Simulation summary

[r2SCAN] WCr in Pm-3m: formation energy per atom = 0.14 eV/atom
[r2SCAN] Na2CuO2 in Cmc21: formation energy per atom = -1.23 eV/atom
[r2SCAN+rVV10] AgAlP₂S₆ in C2, monoclinic: formation energy per atom = -0.54 eV/atom
[r2SCAN+rVV10] Tl₂BiSbTe₄ in R-3m, rhombohedral: formation energy per atom = -0.29 eV/atom